First-principles data

r2SCAN+rVV10 predicts that triclinic ZnP5S3 (P-1) has a conventional cell volume (18 atoms) of 390.1 Å³.
r2SCAN+rVV10 gives rhombohedral KGeI3 (potassium germanium iodide) (R3c) a volume of the conventional unit cell (hexagonal axes) of 1222 Å³ and a number of atoms in the cell of 30.
DFT-LDA predicts that monoclinic Au2SiSe3 (Cc) has a unit cell volume (Z = 4) of 528.8 Å³.
r²SCAN gives cubic Sn2Au3Ge3As6 (I-43m) a conventional cell volume of 1265 Å³ and a number of atoms in the cell of 56.
DFT-LDA gives MgZn4SeTe4 (Imm2) a cell volume V (20 atoms) of 543.0 Å³.
BEEF-vdW gives tetragonal RuRhAl2 intermetallic (P4/mmm) a conventional cell volume (Z = 1) of 54.33 Å³.
GGA-PBEsol predicts that orthorhombic potassium yttrium hafnium sulfide KYHf2S6 (Amm2) has a conventional cell volume of 481.0 Å³, a number of formula units Z of 2 and a volume per atom of 24.05 Å³.
DFT-LDA predicts that rhombohedral scandium iron chloride ScFeCl6 (R3) has a unit cell volume (hexagonal axes) of 527.5 Å³, a number of atoms in the cell of 24 and a volume per atom of 21.98 Å³.
GGA-PBEsol gives tetragonal NaLuW2O8 (sodium lutetium tungstate) (I-4) a cell volume V of 291.6 Å³ and a number of atoms in the cell of 24.
r2SCAN+rVV10 predicts that Ga3Se (R-3m) has a volume of the conventional unit cell (hexagonal axes) of 235.1 Å³, a number of formula units Z of 3 and a volume per atom of 19.59 Å³.
r2SCAN+rVV10 gives orthorhombic lanthanum tin bismuth nitride La4SnBiN (Cmcm) a unit cell volume (28 atoms) of 845.0 Å³.
OFR2 gives tetragonal Mg12Zn2AlGa intermetallic (P4/mmm) a unit cell volume (16 atoms) of 312.9 Å³ and a volume per atom of 19.56 Å³.
GGA-PBEsol gives orthorhombic Ta2RuCo5 intermetallic (Cmmm) a unit cell volume of 193.1 Å³, a number of atoms in the cell of 16 and a volume per atom of 12.07 Å³.
GGA-PBEsol gives orthorhombic Ag2In3Bi intermetallic (Fmm2) a cell volume (24 atoms) of 550.7 Å³ and a volume per atom of 22.94 Å³.
r2SCAN+rVV10 gives tetragonal zinc cobalt sulfide ZnCoS2 (I-42d) a cell volume (Z = 4) of 297.4 Å³.
r2SCAN+U predicts that orthorhombic FeMgSb4O12 (Cmmm) has a unit cell volume of 408.2 Å³, a number of formula units Z of 2 and a volume per atom of 11.34 Å³.